Computed values

r²SCAN shifted to the HSE06 gap predicts that monoclinic Rb3Ba2PuO6 (space group C2/m, no. 12) has a lowest photon energy with direct absorption coefficient α_dir ≥ 1 μm⁻¹ of 3.75 eV, a calculated onset–gap separation (E_onset − E_gap) of 0.70 eV, a lowest photon energy with direct absorption coefficient α_dir ≥ 10 μm⁻¹ of 5.09 eV, an α_dir(589 nm) of 0.00 per μm and an ideal solar cell efficiency η (thickness L = 0.5 μm, direct absorption) of 0.4 %. DFT-r2SCAN gives hexagonal Hf (space group P6/mmm, no. 191) an electron–phonon mass-enhancement parameter λ of 0.37, a partial λ of the lowest three phonon branches relative to λ_tot of 39 %, a superconducting critical temperature Tc of 0.12 K, a Tc (anisotropic) of 0.14 K, a Tc (McMillan) of 0.13 K and an Allen–Dynes Tc of 0.14 K. When Hf (P63/mmc) is measured, the electron–phonon coupling constant is 0.34 (by McMillan's formula, from Tc and Debye temperature, mu* = 0.13). When Hf (hcp, P63/mmc) is measured, the superconducting temperature is 0.128 K. DFT-r2SCAN gives wurtz-stannite Cu2FeSiS4 an atomic volume of 17.9 Å³ per atom. DFT-r2SCAN gives tetragonal RuPd2Al3 (space group P4/mmm, no. 123) an absorptive part of the interband relative permittivity at 3 eV of 6.4 and an absorptive part of the interband relative permittivity at 5 eV of 6.4.